DFT results

## BaLaTe4 in C2/m
r2SCAN+rVV10 results
magnetic moment: 0.00 μB per formula unit

## LiTiSi2O6 clinopyroxene in C2/c
r2SCAN+U results
net moment: 1.0 μB per formula unit

## Tl2Mn3O7 in P-1
PBE+U results
remark: another spin order may be lower
net magnetic moment: 9.0 μB/formula unit

## Ti4In3Ga in P4/mmm
r²SCAN results
net magnetic moment per formula unit: 0.00 μB

## V2Te3I4 in P-3m1
r2SCAN+D4 results
remark: the magnetic order is undecided
total spin moment: 6.00 μB/formula unit

## niobium tetrabromide in C2/m
r2SCAN+D4 results
net moment: 0.00 μB/formula unit

## Nb2CoNi3 in P63/mmc
r²SCAN results
total magnetic moment: 2.97 μB/formula unit

## tetradymite-type Sb2Te2Se in R-3m
optB86b-vdW results
total spin moment: 0.00 μB/formula unit